Simulation summary

| Compound | Symmetry | Functional | Remark | Bulk-to-shear modulus ratio | Longitudinal wave speed cL [km s⁻¹] | Shear wave velocity [km s⁻¹] | Average sound velocity [km s⁻¹] | Debye temperature (ΘD) [K] | Minimal lattice thermal conductivity (k_min) [W/(m·K)] |
|---|---|---|---|---|---|---|---|---|---|
| Ca2Ni3IrAs4 | P-4m2 | DFT (r2SCAN) | metallic, and in good metals electrons carry most of the heat | 2.65 | 4.84 | 2.42 | 2.72 | 318 | 0.83 |
| tetragonal ordered TiMnCoGe₀.₅Si₀.₅ | P-4m2 | DFT (r2SCAN) | - | 1.60 | 7.49 | 4.37 | 4.85 | 635 | 1.8 |
| monoclinic ordered Rb₀.₅Na₃.₅CoO₃ | C2/m | r²SCAN+U | - | 2.31 | 5.12 | 2.68 | 3.00 | 357 | 0.93 |
| monoclinic CaCuP₂O₇ | P2₁/c | DFT (r2SCAN) | - | 1.76 | 6.09 | 3.46 | 3.85 | 504 | 1.4 |
| rhombohedral CaY₂HfO₆ | R3 | DFT (r2SCAN) | - | 2.14 | 6.28 | 3.37 | 3.76 | 465 | 1.2 |
| orthorhombic Fe₃AuO | Cmcm | DFT (r2SCAN) | metallic, and in good metals electrons carry most of the heat | 2.82 | 4.83 | 2.37 | 2.66 | 342 | 0.99 |
| monoclinic Co₃Pt₇ | C2/m | DFT (r2SCAN) | metallic, and in good metals electrons carry most of the heat | 2.50 | 4.53 | 2.31 | 2.59 | 319 | 0.87 |
| cubic Mg₃NiO₄ | Pm-3m | r²SCAN+U | - | 1.36 | 8.89 | 5.42 | 5.99 | 849 | 2.5 |
| orthorhombic ScHf₂Ni₄Ge₄ | Immm | DFT (r2SCAN) | metallic, and in good metals electrons carry most of the heat | 1.71 | 5.50 | 3.15 | 3.50 | 425 | 1.1 |
| triclinic Ni₅Cu₃Zn₃ | P1 | DFT (r2SCAN) | metallic, and in good metals electrons carry most of the heat | 2.68 | 5.37 | 2.68 | 3.01 | 398 | 1.2 |
| orthorhombic Co₂Pt | Cmcm | DFT (r2SCAN) | metallic, and in good metals electrons carry most of the heat | 2.66 | 4.99 | 2.50 | 2.80 | 360 | 1.0 |
| ScCuGa | C2/m | DFT (r2SCAN) | metallic, and in good metals electrons carry most of the heat | 1.72 | 5.54 | 3.17 | 3.52 | 413 | 1.0 |
| monoclinic CuAs₂O₆ | C2/m | DFT (r2SCAN) | - | 2.76 | 6.35 | 3.14 | 3.53 | 488 | 1.5 |
| monoclinic Sr₂Ni(PO₄)₂ | P2₁/c | r²SCAN+U | - | 2.28 | 5.50 | 2.89 | 3.24 | 406 | 1.1 |
| La2Pd3CuP4 | P-4m2 | DFT (r2SCAN) | metallic, and in good metals electrons carry most of the heat | 2.66 | 5.07 | 2.54 | 2.85 | 325 | 0.83 |
| orthorhombic Sr₂MgAsP | Cmc2₁ | r²SCAN+rVV10 | - | 1.54 | 4.88 | 2.88 | 3.19 | 314 | 0.65 |